DFT results

Cd₂TeSe (space group #160); strained cells' stresses (r²SCAN); P-wave modulus (AMSET input) 64 GPa